| crystal | symmetry | method | result | measured |
|---|---|---|---|---|
| cubic SrF2 | Fm-3m | PBEsol | wavenumber of the lowest-lying optical phonon at the Brillouin zone centre (negative if imaginary) 213.0 cm-1; absolute entropy at 298.15 K 82.59 J/(mol K) | standard entropy 82.13 J/(mol K) (298 K) |
| ScPdZn | P-62m | a learned potential, harmonic, on a structure that the potential relaxed and DFT didn't | upper-to-lower edge frequency ratio of the lowest phonon band gap (machine-learning potential, 1 if no gap) 1; ZPE (MLIP) 27.0 meV/atom; vibrational contribution to the entropy at T = 298 K (ML potential) 110.4 J/(mol K) | - |